DFT results

We ran r2SCAN, for the best-conducting or the mean polarisation on IrFe$_{8}$ [I4/mmm] (remark: above a zero of ε1 at 2.53 eV that is too damped to count) and found that its lowest plasmon excitation energy (polarization-averaged or polarized along the best-conducting direction) is 15.87 eV.
When SnLi$_{3}$Te [P4/nmm] (wavelength: 555, thickness: 200) is calculated with PBEsol, for the best-conducting or the mean polarisation (remark: above a zero of ε1 at 0.77 eV that is too damped to count), the lowest plasmon excitation energy (polarization-averaged or polarized along the best-conducting direction) is 12.82 eV.
When pyrochlore Ru$_{2}$Bi$_{2}$O$_{7}$ (wavelength: 633, thickness: 10) is calculated with PBEsol, for the best-conducting or the mean polarisation, the lowest plasmon excitation energy (polarization-averaged or polarized along the best-conducting direction) is 1.98 eV.
We ran r2SCAN, for the best-conducting or the mean polarisation on Ti$_{7}$Si$_{4}$N$_{13}$ [R$\bar{3}$m] and found that its lowest plasmon excitation energy (polarization-averaged or polarized along the best-conducting direction) is 1.78 eV.
When Dy6Ni2Sn [Immm] is calculated with r2SCAN, for the best-conducting or the mean polarisation (remark: above a zero of ε1 at 0.95 eV that is too damped to count), the lowest plasmon excitation energy (polarization-averaged or polarized along the best-conducting direction) is 13.25 eV.